Calculated properties

AlN in Fm-3m, #225 was studied in r2SCAN+rVV10, where its total magnetic moment per formula unit equals 0.00 μB.

VCu3 in Pm-3m was studied in TM (remark: another spin order may be lower), where its M_tot per f.u. equals 3.03 μ_B.

Within r²SCAN, Ca2NBr in R-3m is found to have a M_tot per f.u. of 0.00 μ_B.

Pr₂CF₂ in P-3m1, #164 was studied in HSE06+D3 (remark: 4f moments left out), where its magnetic moment equals 0.00 μB/formula unit.

HgFe2VO6 in P-1 was studied in r2SCAN+U, where its net magnetic moment equals 0.00 μB per formula unit.

La₃BiO₃ in C2/c, #15 was studied in r²SCAN, where its total spin moment equals 0.00 μB/formula unit.

YCrO4 in I41/amd was studied in r2SCAN+U, where its magnetic moment per formula unit equals 1.00 μB.

CdGeN₂ in Pna2₁, #33 was studied in r2SCANh, where its net moment per formula unit equals 0.00 μB.